Calculated properties

Within r²SCAN+rVV10 with HSE06 band edges, a ZrS2/ZrSSe heterobilayer (remark: this method failed a lab check: barrier for holes) is found to have a valence band lineup (bottom layer measured from the top layer) of 0.655 eV. a HfSe2/MgPSe3 heterobilayer was studied in r²SCAN+rVV10 with HSE06 band edges (remark: this method failed a lab check: barrier for holes), where its valence band lineup (bottom layer measured from the top layer) equals -0.734 eV. a GeS/PtSSe heterobilayer was studied in r²SCAN+rVV10 with HSE06 band edges (remark: this method failed a lab check: barrier for holes), where its valence band lineup (bottom layer measured from the top layer) equals -0.442 eV. Within r²SCAN+rVV10 with HSE06 band edges, GeBi2Te4 on CdI2 (remark: this method failed a lab check: barrier for holes) is found to have a valence band lineup (bottom layer measured from the top layer) of -1.332 eV. a PtS2/ZrNBr heterobilayer was studied in r²SCAN+rVV10 with HSE06 band edges (remark: this method failed a lab check: barrier for holes), where its valence band lineup (bottom layer measured from the top layer) equals -0.124 eV. PbI2 on In2Se3-oct was studied in r²SCAN+rVV10 with HSE06 band edges (remark: this method failed a lab check: barrier for holes), where its valence band lineup (bottom layer measured from the top layer) equals -0.0657 eV.